According to r²SCAN, harmonic, tetragonal zirconium germanate (ZrGeO4) (space group #88) has a r2SCAN ratio of the top to the bottom of the first phonon gap (1 if gapless) of 1.02, a phonon zero-point energy computed with the r2SCAN functional of 77.2 meV per atom and a vibrational entropy S_vib at 298 K (r2SCAN) of 94.8 J/(mol K).
At the r²SCAN, harmonic level, Sc16PtCu32Ga15 (space group Im-3m) shows a r2SCAN ratio of the top to the bottom of the first phonon gap (1 if gapless) of 1.29, a phonon zero-point energy computed with the r2SCAN functional of 28.9 meV per atom and a vibrational entropy S_vib at 298 K (r2SCAN) of 2285 J/(mol K).
At the r²SCAN, harmonic level, YTa2N4 (space group Cmcm) shows a r2SCAN ratio of the top to the bottom of the first phonon gap (1 if gapless) of 1.05, a phonon zero-point energy computed with the r2SCAN functional of 67.5 meV per atom and a vibrational entropy S_vib at 298 K (r2SCAN) of 140.0 J/(mol K).
At the r²SCAN+rVV10, harmonic level, hexagonal GaHf3Sc2Sb3 (space group #193) (element: Sb) shows a r2SCAN ratio of the top to the bottom of the first phonon gap (1 if gapless) of 1, a phonon zero-point energy computed with the r2SCAN functional of 28.0 meV per atom, a vibrational entropy S_vib at 298 K (r2SCAN) of 323.1 J/(mol K), an average vibrational frequency of Sb (r2SCAN) of 136 1/cm, a Sb-sublattice mean force constant at the r2SCAN level of 145 N/m and a r2SCAN rms vibrational amplitude of Sb per Cartesian direction at 0 K of 0.0339 Å.
At the r²SCAN, harmonic level, monoclinic MgSrLiNaF6 (space group #4) shows a r2SCAN ratio of the top to the bottom of the first phonon gap (1 if gapless) of 1, a phonon zero-point energy computed with the r2SCAN functional of 49.2 meV per atom, a vibrational entropy S_vib at 298 K (r2SCAN) of 243 J/(mol K) and a volumetric heat capacity at 298 K in the harmonic approximation (r2SCAN) of 3.01 MJ/(m³·K).
At the r²SCAN, harmonic level, L12 YAl3 (space group Pm-3m) shows a r2SCAN ratio of the top to the bottom of the first phonon gap (1 if gapless) of 1.18, a phonon zero-point energy computed with the r2SCAN functional of 39.9 meV per atom and a vibrational entropy S_vib at 298 K (r2SCAN) of 106.0 J/(mol K).
According to r²SCAN, harmonic, tetragonal BeAg2SiS4 (space group #82) has a r2SCAN ratio of the top to the bottom of the first phonon gap (1 if gapless) of 1.08, a phonon zero-point energy computed with the r2SCAN functional of 48.0 meV per atom and a vibrational entropy S_vib at 298 K (r2SCAN) of 232.0 J/(mol K).
At the r²SCAN, harmonic level, tetragonal Al2HfGe (space group #139) shows a r2SCAN ratio of the top to the bottom of the first phonon gap (1 if gapless) of 1, a phonon zero-point energy computed with the r2SCAN functional of 36.4 meV per atom and a vibrational entropy S_vib at 298 K (r2SCAN) of 119.6 J/(mol K).